| Compound | Space group | System | Functional | Phonon-limited TCR at 300 K (r2SCAN, including any SOC correction) [% per K] |
|---|---|---|---|---|
| SbTe5 | P2/m | - | Ziman's formula (on r2SCAN's electron-phonon coupling, with PBEsol's spin-orbit correction) | 0.341 |
| Sc4CsSbS4 | P-6m2 | spin-orbit: if heavy | Ziman's formula (on r2SCAN's electron-phonon coupling, with PBEsol's spin-orbit correction) | 0.376 |